ScBiSe in P4/nmm
functional: r²SCAN+rVV10
D(EF): 0.46 per eV per atom

CrZnF5 in P2_1/c
functional: r²SCAN+U
electron DOS effective mass: 4.9 mₑ
effective DOS Nc (T = 300 K): 2.8e+20 per cm³
energy of the next same-spin conduction band above the lowest conduction band: 0.00 eV
ΔE from CBM to opposite-spin CBM: 1.11 eV
effective hole mass: 16 mₑ
hole density-of-states effective mass: 11 mₑ

ordered Mg3Si0.5Ge1.5 in Imma
functional: DFT (r2SCAN)
crystal density: 3.338 g/cm3
average nearest-neighbor distance ⟨dNN⟩: 2.648 Å
cell parameter a: 8.073 Å
lattice constant b: 9.840 Å
cell parameter along the c axis: 9.813 Å

SnAlRe in I4mm
functional: SOGGA
ΔEf: -0.08 eV/atom